DFT-r2SCAN predicts that 6H-SiC (000-1) covered by ScPd$_2$Ga has an interface energy of 1.40 J/m².

DFT-r2SCAN gives 4H-SiC (0001) covered by SrGe an interface energy of 1.95 J/m².

DFT-r2SCAN predicts that IrGe on CdSe(0001) has an interface energy of 1.00 J/m².

DFT-r2SCAN gives ZnO (000-1) covered by BeAu an interface energy of -3.14 J/m².

DFT-r2SCAN gives O-terminated diamond (111) covered by Be$_2$Fe an interface energy of -6.94 J/m².

DFT-r2SCAN gives BP (001) covered by Sc$_3$RuC$_4$ an interface energy of 0.17 J/m².

DFT-r2SCAN gives c-BN (001) covered by HfSi$_2$ an interface energy of 1.82 J/m².

DFT-r2SCAN gives Pd2Ge on SiGe(110) an interface energy of 0.95 J/m².